## Mo3SnS5Se3 [P3m1]
PBE+D3(BJ) results
unit cell volume: 230.8 Å³
number of atoms in the cell: 12

## Cd$_{3}$S$_{2}$Se [Cmc2$_{1}$, No. 36]
HSE06 results
cell volume V (24 atoms): 638.7 Å³

## ReMo$_{2}$Se$_{6}$ [Cm, No. 8]
rVV10 results
volume of the conventional unit cell: 381.6 Å³
number of formula units Z: 2

## HgZr3N2 [P63/mmc]
r2SCAN results
unit-cell volume (Z = 2): 186.7 Å³
volume per atom: 15.56 Å³